| Crystal | Symmetry | Functional | Result |
|---|---|---|---|
| yavapaiite-type BaGe(PO4)2 | C2/m | r²SCAN | rms displacement along one axis at 0 K (Ba) 0.039 Å; rms displacement along one axis at 0 K (Ge) 0.034 Å; rms displacement along one axis at 0 K (P) 0.038 Å; rms displacement along one axis at 0 K (O) 0.057 Å |
| InO₂H | Pmn2₁ | r²SCAN | rms displacement along one axis at 0 K (In) 0.033 Å; rms displacement along one axis at 0 K (O) 0.055 Å; rms displacement along one axis at 0 K (H) 0.116 Å |
| ScNaS₂ | R3̄m | r²SCAN | rms displacement along one axis at 0 K (Na) 0.069 Å; rms displacement along one axis at 0 K (Sc) 0.047 Å; rms displacement along one axis at 0 K (S) 0.051 Å |
| CoScB₄ | Pbam | r²SCAN | rms displacement along one axis at 0 K (Sc) 0.040 Å; rms displacement along one axis at 0 K (Co) 0.035 Å; rms displacement along one axis at 0 K (B) 0.053 Å |
| Gd3ZnAlS7 | P63 | r²SCAN | rms displacement along one axis at 0 K (Gd) 0.037 Å; rms displacement along one axis at 0 K (Zn) 0.051 Å; rms displacement along one axis at 0 K (Al) 0.051 Å; rms displacement along one axis at 0 K (S) 0.052 Å |
| Te₂SeO₇ | Pmn2₁ | r2SCAN+rVV10 | rms displacement along one axis at 0 K (Te) 0.037 Å; rms displacement along one axis at 0 K (Se) 0.040 Å; rms displacement along one axis at 0 K (O) 0.065 Å |
| Pb2VO2F5 | P-1 | r²SCAN | rms displacement along one axis at 0 K (Pb) 0.037 Å; rms displacement along one axis at 0 K (V) 0.043 Å; rms displacement along one axis at 0 K (O) 0.069 Å; rms displacement along one axis at 0 K (F) 0.068 Å |
| AuRbBr₂Cl₂ | C2/c | r2SCAN+rVV10 | rms displacement along one axis at 0 K (Rb) 0.060 Å; rms displacement along one axis at 0 K (Au) 0.040 Å; rms displacement along one axis at 0 K (Br) 0.056 Å; rms displacement along one axis at 0 K (Cl) 0.065 Å |
| Y₃LaSe₆ | P2₁/m | r2SCAN+rVV10 | rms displacement along one axis at 0 K (La) 0.036 Å; rms displacement along one axis at 0 K (Y) 0.041 Å; rms displacement along one axis at 0 K (Se) 0.042 Å |
| Mn2HfTe4 | C2/m | r2SCAN+rVV10 | rms displacement along one axis at 0 K (Mn) 0.054 Å; rms displacement along one axis at 0 K (Hf) 0.035 Å; rms displacement along one axis at 0 K (Te) 0.039 Å |
| AgHoTe₂ | P4̄2₁m | r2SCAN+rVV10 | rms displacement along one axis at 0 K (Ag) 0.053 Å; rms displacement along one axis at 0 K (Ho) 0.038 Å; rms displacement along one axis at 0 K (Te) 0.040 Å |
| HfCrCuS₄ | Cm | r²SCAN | rms displacement along one axis at 0 K (Cu) 0.053 Å; rms displacement along one axis at 0 K (Cr) 0.043 Å; rms displacement along one axis at 0 K (Hf) 0.035 Å; rms displacement along one axis at 0 K (S) 0.048 Å |
| TbPS | Pnma | r²SCAN | rms displacement along one axis at 0 K (Tb) 0.033 Å; rms displacement along one axis at 0 K (P) 0.049 Å; rms displacement along one axis at 0 K (S) 0.047 Å |
| Cu₄CaP₂ | P4₂/mnm | r²SCAN | rms displacement along one axis at 0 K (Ca) 0.047 Å; rms displacement along one axis at 0 K (Cu) 0.046 Å; rms displacement along one axis at 0 K (P) 0.047 Å |
| CaGe(PO4)2 | C2/c | r²SCAN | rms displacement along one axis at 0 K (Ca) 0.051 Å; rms displacement along one axis at 0 K (Ge) 0.034 Å; rms displacement along one axis at 0 K (P) 0.038 Å; rms displacement along one axis at 0 K (O) 0.055 Å |
| CaCuSe₂O₆ | C2/c | r²SCAN | rms displacement along one axis at 0 K (Ca) 0.052 Å; rms displacement along one axis at 0 K (Cu) 0.043 Å; rms displacement along one axis at 0 K (Se) 0.040 Å; rms displacement along one axis at 0 K (O) 0.063 Å |
| CoCs₃Br₅ | I4/mcm | r2SCAN+U+rVV10 | rms displacement along one axis at 0 K (Cs) 0.052 Å; rms displacement along one axis at 0 K (Co) 0.052 Å; rms displacement along one axis at 0 K (Br) 0.059 Å |
| Sr₆TeSe₂S₃ | C2/m | r2SCAN+rVV10 | rms displacement along one axis at 0 K (Sr) 0.043 Å; rms displacement along one axis at 0 K (Te) 0.038 Å; rms displacement along one axis at 0 K (Se) 0.044 Å; rms displacement along one axis at 0 K (S) 0.055 Å |
| FeMnS₂ | P4̄m2 | r2SCAN+rVV10 | rms displacement along one axis at 0 K (Mn) 0.050 Å; rms displacement along one axis at 0 K (Fe) 0.050 Å; rms displacement along one axis at 0 K (S) 0.054 Å |
| monteponite (CdO) | - | r²SCAN | rms displacement along one axis at 0 K (Cd) 0.036 Å; rms displacement along one axis at 0 K (O) 0.060 Å |
| Ti₃B₄ | Immm | r²SCAN | rms displacement along one axis at 0 K (Ti) 0.035 Å; rms displacement along one axis at 0 K (B) 0.052 Å |
| TaIrZnO₆ | P4₂nm | r²SCAN | rms displacement along one axis at 0 K (Zn) 0.042 Å; rms displacement along one axis at 0 K (Ir) 0.025 Å; rms displacement along one axis at 0 K (Ta) 0.029 Å; rms displacement along one axis at 0 K (O) 0.054 Å |
| Mg3BiN | Pm-3m | r²SCAN | rms displacement along one axis at 0 K (Mg) 0.058 Å; rms displacement along one axis at 0 K (Bi) 0.032 Å; rms displacement along one axis at 0 K (N) 0.057 Å |
| CuBa₂PO | P2₁/m | r²SCAN | rms displacement along one axis at 0 K (Ba) 0.040 Å; rms displacement along one axis at 0 K (Cu) 0.047 Å; rms displacement along one axis at 0 K (P) 0.054 Å; rms displacement along one axis at 0 K (O) 0.069 Å |